DFT results

We ran r2SCAN+rVV10 on rhombohedral HgMgBr2 (No. 166) and found that its mean electron effective mass is 0.32 electron masses. When ullmannite-type BiIrSe is calculated with r2SCAN, the mean electron effective mass is 0.31 electron masses. When trigonal InErPbCl6 (No. 163) is calculated with r2SCAN+rVV10, the mean electron effective mass is 1.40 electron masses. We ran r2SCAN on TlGdCu2F8 (I422) and found that its mean electron effective mass is 7.00 electron masses. When trigonal SrRbSbCl6 (No. 149) is calculated with r2SCAN+rVV10, the mean electron effective mass is 1.40 electron masses. When triclinic GaAlIn2Se6 (No. 1) (under uniaxial strain of +0.75% in the [001] direction) is calculated with r2SCAN, the mean electron effective mass is 0.19 electron masses. We ran r2SCAN on monoclinic Hg2MgSe2Te (No. 8) and found that its mean electron effective mass is 0.06 electron masses. We ran r2SCAN+U+rVV10 on KTiSn2Cl8 (P2/m) and found that its mean electron effective mass is 2.40 electron masses. When trigonal Pb2Cs2Si2O7 (No. 164) is calculated with r2SCAN, the mean electron effective mass is 0.61 electron masses. When triclinic Pb3Sn2GeTe6 (No. 1) is calculated with HSE06 (remark: doubtful), the mean electron effective mass is 0.18 electron masses. We ran r2SCAN+rVV10 on MgBi (P212121) and found that its mean electron effective mass is 0.09 electron masses. We ran r2SCAN on LuAc2SbO7 (Imma) and found that its mean electron effective mass is 0.43 electron masses.